First-principles data

r²SCAN gives LaPt4Al (Cmmm, orthorhombic) an Im ε_inter at ħω = 0.5 eV of 84, an Im ε_inter at ħω = 0.75 eV of 52, an Im ε_inter at ħω = 1 eV of 41, an Im ε_inter at ħω = 1.25 eV of 33, an Im ε_inter at ħω = 1.5 eV of 25 and an Im ε_inter at ħω = 2 eV of 20.

r²SCAN gives La3Au4Si4 (Immm, orthorhombic) an Im ε_inter at ħω = 0.5 eV of 52, an Im ε_inter at ħω = 0.75 eV of 38, an Im ε_inter at ħω = 1 eV of 26, an Im ε_inter at ħω = 1.25 eV of 23, an Im ε_inter at ħω = 1.5 eV of 15 and an Im ε_inter at ħω = 2 eV of 16.